DFT results

Crystal	Theory	Remark	Result
P63/mmc C(0001) on Pnma BaSi2O5(100)	r2SCAN+rVV10	this method failed a lab check: work of separation	interfacial work of separation 0.277 J/m^2
orthorhombic YF3(010)/rhombohedral RbLaS2(10-14)	r2SCAN+rVV10	-	interfacial work of separation 0.47 J/m^2; minimum interfacial distance 2.55 Å; interface dipole barrier 0.54 eV
P-4m2 AlInAs2(100) [zincblende (110)] on I-42d AgInSe2(110)	r2SCAN+rVV10	-	interfacial work of separation 1.38 J/m^2; minimum distance across the interface 2.41 Å; interface dipole potential step -0.04 eV
Pnma Ru4Si3(001) on I-42d MgGeP2(110)	r2SCAN+rVV10	this method failed a lab check: work of separation	interfacial work of separation 2.70 J/m^2